r2SCAN meta-GGA predicts that Ta3Ru4 [R-3] has a unit cell volume (hexagonal axes, 42 atoms) of 649.3 Å³.
rev-vdW-DF2 predicts that monoclinic platinum niobium selenide PtNb2Se6 [C2/m] has a volume of the conventional unit cell of 395.1 Å³ and a number of atoms in the cell of 18.
r2SCAN meta-GGA predicts that tetragonal calcium lanthanum iron oxide CaLaFeO4 [I4mm] has a unit cell volume (Z = 2) of 181.4 Å³.
r2SCAN meta-GGA gives monoclinic intermetallic Nb4Pt [C2/m] a unit cell volume (10 atoms) of 172.4 Å³ and a volume per atom of 17.24 Å³.
r2SCAN0 gives rhombohedral rubidium lutetium bromide Rb3LuBr6 [R3] a unit cell volume (hexagonal axes) of 1216 Å³ and a number of atoms in the cell of 30.
MACE-MPA-0 (machine-learned potential) predicts that monoclinic potassium sodium neptunium chloride KNaNpCl6 [Cm] has a volume of the unit cell of 613.7 Å³, a number of atoms in the cell of 18 and a volume per atom of 34.09 Å³.
r2SCAN meta-GGA gives CoNiIn2 [P4/mmm] a conventional cell volume (Z = 1) of 60.81 Å³ and a volume per atom of 15.20 Å³.
PET-MAD-S 1.6 (machine-learned potential) predicts that RbCdAs [P4/nmm] has a unit-cell volume (Z = 2) of 177.7 Å³.
PBE+D3(BJ) gives orthorhombic Ca2Cd2SbAsI2 [Fmm2] a unit-cell volume (32 atoms) of 1277 Å³ and a volume per atom of 39.91 Å³.
r2SCAN meta-GGA gives SrLaGaO4 [I4mm] a unit cell volume of 186.3 Å³ and a number of atoms in the cell of 14.
r2SCAN meta-GGA gives tetragonal sodium magnesium indium selenide NaMg2InSe4 [I-42m] a unit cell volume of 451.1 Å³ and a number of formula units Z of 2.
rVV10 predicts that monoclinic Tl3Ga3Se4Te2 [Cm] has a volume of the unit cell of 745.8 Å³ and a number of atoms in the cell of 24.